[r²SCAN+rVV10 with HSE06 band edges] ordered CdTe0.75Se0.25 (P-43m, #215), indium at the cadmium position (In_Cd): (1+/0) level relative to the valence band maximum = 1.43 eV, (1+/0) level's depth below the conduction band minimum = 0.01 eV
[r²SCAN] CaAg2Se2 (P-3m1), Sr substituting for Ca, 1 in 6: ΔE_sub = -0.13 eV
[r²SCAN] AuBaIn (P-6m2, #187): Ba 5d PDOS at E_F (states/eV/Ba atom) = 0.49, Au 5d PDOS at E_F (states/eV/Au atom) = 0.080, In 5s PDOS at E_F (states/eV/In atom) = 0.049, In 5p PDOS at E_F (states/eV/In atom) = 1.05
[r²SCAN+rVV10] Ba3Zr2S7 (P42/mnm): Zr–S nearest-neighbor distance = 2.51 angstrom, Ba–S nearest-neighbor distance = 3.09 angstrom
[r²SCAN+rVV10] TaWS4 (Amm2): CIELAB lightness L* = 62, CIE a* = -4, b* coordinate in CIELAB colour space = -6, C* (CIELAB color) = 7
[GGA-PBEsol] InGa3AsSb3 (Cm), (010) surface, 8.3 Å film: workfunction = 4.40 eV
[r²SCAN] SiTa3 (I-4, #82): computed electronic band gap = 0.00 eV [lab value: SiTa3 (A15, Pm-3n): band gap = 0 eV (a metal, no gap)]
[r²SCAN with HSE06 band edges] As2LaO2YZn2 (P4mm, #99), chromium at the zinc position (Cr_Zn), Δμ at the growth limit of lowest defect ΔH_f (remark: further charges may be stable): defect formation energy at mid-gap = 0.46 eV
[r²SCAN+rVV10] monolayer MoSSe (S side down) on WSi2(110): W_ad (unrelaxed) = 1.016 J m⁻², sheet-to-surface distance = 2.623 angstrom, WF of the contact = 4.298 eV, vacuum level shift on adding the 2D layer = -0.195 eV
[r²SCAN] Na4O6SbSc (C2, #5), T = 600 K: cutoff frequency for 50% of the phonon heat transport = 71 cm-1, cutoff frequency for 90% of the phonon heat transport = 255 cm-1
[GGA-PBEsol] N4NbO2Sc2Ta (Pm, #6): hole effective mass m_h* harmonically averaged over directions = 1.055 m₀, shear modulus (VRH average) = 57.31 GPa, VRH-averaged elastic modulus E = 156.5 GPa, isotropic Poisson ratio (VRH) = 0.365, aggregate compressional wave velocity V_P = 6.543 km s⁻¹
[r²SCAN] LaAu6Ga4 (P-6m2): elastic stiffness C11 = 159 GPa, elastic stiffness C12 = 107 GPa, elastic stiffness C13 = 85.9 GPa, elastic stiffness C33 = 155 GPa, elastic stiffness C44 = 27.4 GPa
[r²SCAN] monoclinic HfO2 (P21/c), Ba on Hf's site next to Ti on Hf's site: lowest total energy found for defects 4.54 Å apart minus that of the nearest pair in the -2 charge state = 0.75 eV
[r²SCAN] SrMg5P4 (P-3m1), at 300 K: phononic part of the thermal conductivity for heat flow along the crystallographic a axis = 2.5 W/(m·K), lattice thermal conductivity along the b axis = 2.5 W/(m·K), κ_L,c = 2.1 W/(m·K)
[r²SCAN and r²SCAN+rVV10] BaCa4Se5 (C2/m): ε(0) = 11.7
[r²SCAN with HSE06 band edges] Bi2Si3O9 (P63/m), C on O's site, site 12i at 0.08 0.66 0.61, in the growth that favours it most: formation energy at the VBM for charge state +1 = 3.12 eV, formation energy at the VBM for charge state 0 = 5.53 eV, formation energy at the VBM for charge state -1 = 7.96 eV, formation energy at the VBM for charge state -2 = 11.56 eV
[r²SCAN+rVV10] BaCaRh2Si2 (P4mm, #99): plasma frequency = 2.90 eV, RMS Fermi velocity = 4.08 ×10⁵ m/s, ρ_0 × λ = 25.5 ×10⁻¹⁶ Ω m², lowest plasma frequency ω_p = 2.86 eV, maximum plasma energy ħω_p = 2.92 eV, resistivity–mean free path product along the best axis = 24.8 ×10⁻¹⁶ Ω m²
[r²SCAN+rVV10] film of orthorhombic In4Se3(010) on cubic MgSe(100): W_sep = 0.25 J m⁻², shortest interatomic distance across the interface = 2.77 angstrom, interfacial dipole energy = 0.20 eV
[r²SCAN + spin-orbit coupling] LiMgVF6 (P42nm): spin-only magnetisation = 0.24 T
[evGW0@r²SCAN] Na2Ga2O2SSe (Pm), -1% biaxial strain in the (001) plane: computed minimum direct band gap = 4.590 eV
[r²SCAN] Bi3MnNi2S6 (C2/m, #12) (remark: doubtful: it includes the strain energy of another functional's geometry): E_f = -0.39 eV per atom
[r²SCAN] Cl7K2Nb3O5 (C2/c, #15): energy separation between the two highest valence bands = 0.00 eV
[r²SCAN+rVV10] tantalum trisulphide (TaS3) (C2/m, #12), T = 300 K: frequency at 50% cumulative lattice thermal conductivity for 100 nm grains = 78 cm-1, frequency at 90% cumulative lattice thermal conductivity for 100 nm grains = 249 cm-1
[r²SCAN] LaCo2Zn5 (Immm): interband ε_2 at 0.5 eV = 85, interband ε_2 at 0.75 eV = 61, interband ε_2 at 1 eV = 56, interband ε_2 at 1.25 eV = 43, interband ε_2 at 1.5 eV = 33, interband ε_2 at 2 eV = 23
[HSE] alpha-Al2B2O7Rb2: computed electronic band gap = 6.04 eV
[band alignment in G0W0 (on r²SCAN's bands)] (100) ordered Mg0.5Cd0.5Se surface (P-4m2, #115) (remark: from the mean of two faces 0.3 eV apart): surface G₀W₀ ionisation potential (IP) = 7.33 eV, E_vac − E_CBM (G0W0, most stable face) = 4.25 eV
[GGA-PBEsol] TiNi7 (P-6m2), on the lattice of VNi7: compression modulus = 249 GPa
[r²SCAN] Nb4InB2P (P-6m2): length of lattice vector a = 3.303 angstrom, lattice parameter c = 13.03 angstrom, volumetric mass density = 7.269 g/cm³, mean NN distance = 2.394 angstrom, minimum distance between any two atoms = 2.243 angstrom
[r²SCAN+D3(BJ)] 1T-HfS2 (P-3m1): lowest zone-center optical phonon frequency (negative if imaginary) = 159.4 cm-1, average lattice thermal conductivity at 300 K = 13.95 W/(m·K), in-plane (⊥ c) lattice thermal conductivity at 300 K = 19.42 W/(m·K), c-axis lattice thermal conductivity at 300 K = 3.001 W/(m·K), average lattice thermal conductivity of the isotopically pure crystal at 300 K = 14.06 W/(m·K)
[r²SCAN] N2OZr2 (C2/m, #12): average Zr Bader charge = 2.43 e, average O Bader charge = -1.34 e, average N Bader charge = -1.76 e
[HSE] ordered CdTe0.2S0.8 (I-4m2, #119), lithium at the cadmium position (Li_Cd), at (0, 0, 0.41) on a 4e lattice site: (0/1-) level relative to the valence band maximum = 0.09 eV, (0/1-) level's depth below the conduction band minimum = 1.29 eV
[r²SCAN + spin-orbit coupling] Fe3Pd6Cu2 (C2/m): m_orb(Cu) for M ∥ b = 0.004 Bohr magnetons